At the PBEsol+D3(BJ) level, ordered Mg$_{0.2}$Cd$_{0.2}$Hg$_{0.6}$S (space group #160) shows a unit cell volume (hexagonal axes) of 725.1 Å³, a number of atoms in the cell of 30 and a volume per atom of 24.17 Å³.

At the HSE06 level, AlB2P2As (space group C2) shows a cell volume of 356.4 Å³, a number of atoms in the cell of 24 and a volume per atom of 14.85 Å³.

According to r2SCAN+U, Mo$_{4}$Y$_{3}$LaO$_{14}$ (space group #2) has a volume of the conventional unit cell of 279.6 Å³ and a number of atoms in the cell of 22.

At the PET-OMAD-S (machine-learned potential) level, AlGaNP (space group #17) shows a unit cell volume of 120.6 Å³, a number of atoms in the cell of 8 and a volume per atom of 15.08 Å³.